formula  symmetry  case  functional  remark  result
Tl3POS3  P63  -  r2SCAN+rVV10  -  calculated direct band gap with SOC 2.23 eV
bixbyite yttrium(III) oxide  -  vacancy-mediated F diffusion on the O sublattice, triply positive  HSE06  The guest and the vacancy have formal charges of one sign, so they may repel, and be kept together only by the definition  3D migration energy barrier Em 1.08 eV; max. ETS over solute jumps 0.91 eV